First-principles data

Compound & Space group & Method & Result \\
\hline
β-ZnC$_2$O$_4$ & - & r²SCAN+rVV10 & unit cell volume (14 atoms) 140.7 Å³; volume per atom 10.05 Å³ \\
Al2B2As3P & Pm & r²SCAN+D3(BJ)+SOC & unit cell volume 136.9 Å³; number of formula units Z 1; volume per atom 17.12 Å³ \\
HfGe$_2$SiO$_8$ & P2/m, #10 & PBEsol & unit cell volume (12 atoms) 116.9 Å³; volume per atom 9.740 Å³ \\
tantalum niobium tungsten boride (TaNbW$_2$B$_2$) & Pm, #6 & r2SCAN & unit cell volume 82.25 Å³; number of formula units Z 1 \\